Simulation summary

Calculations on cubic Sn (I-43d) with optB88-vdW yield a volume of the conventional unit cell (12 atoms) of 354.1 Å³ and a volume per atom of 29.51 Å³. With r2SCAN+rVV10, we obtain for monoclinic RhAs4 (P21/m) a volume of the conventional unit cell of 389.0 Å³, a number of formula units Z of 4 and a volume per atom of 19.45 Å³.